Simulation summary

* Mg<sub>5</sub>Rh in #12: DFT (r2SCAN) DOS(E<sub>F</sub>) 0.32 per eV per atom
* AuAlBi in #129: DFT (r2SCAN) DOS(E<sub>F</sub>) 0.35 per eV per atom
* Pd<sub>3</sub>BiSe in #74: DFT (r2SCAN) DOS(E<sub>F</sub>) 0.51 per eV per atom
* Cu3Au-type Mn<sub>3</sub>Ge: DFT (r2SCAN) DOS(E<sub>F</sub>) 0.54 per eV per atom
* La<sub>3</sub>Pt<sub>4</sub>Ga<sub>7</sub> in #12: DFT (r2SCAN) DOS(E<sub>F</sub>) 0.50 per eV per atom
* MgPdAgAl in #216: DFT (r2SCAN) DOS(E<sub>F</sub>) 0.28 per eV per atom
* V<sub>2</sub>Ni<sub>3</sub>B<sub>2</sub> in #65: DFT (r2SCAN) DOS(E<sub>F</sub>) 0.78 per eV per atom
* Y<sub>4</sub>NBr<sub>3</sub>Cl<sub>2</sub> in #12: r2SCAN+rVV10 DOS(E<sub>F</sub>) 0.068 per eV per atom
* Rb2K4AuO in P1: DFT (r2SCAN) DOS(E<sub>F</sub>) 0.40 per eV per atom
* Ti<sub>3</sub>Mn<sub>2</sub>Si<sub>3</sub> in #63: DFT (r2SCAN) DOS(E<sub>F</sub>) 0.69 per eV per atom
* CrMnIrGe in F-43m: DFT (r2SCAN) DOS(E<sub>F</sub>) 0.53 per eV per atom
* NaCuCo<sub>2</sub>F<sub>8</sub> in #65: r2SCAN+U DOS(E<sub>F</sub>) 0.53 per eV per atom
* CaRh<sub>5</sub>P<sub>2</sub> in #71: DFT (r2SCAN) DOS(E<sub>F</sub>) 0.46 per eV per atom
* Ta3VB8 in P6/mmm: DFT (r2SCAN) DOS(E<sub>F</sub>) 0.34 per eV per atom
* beta-GdH<sub>2</sub>: DFT (r2SCAN) DOS(E<sub>F</sub>) 0.23 per eV per atom
* YTe<sub>2</sub> in #12: r2SCAN+rVV10 DOS(E<sub>F</sub>) 0.10 per eV per atom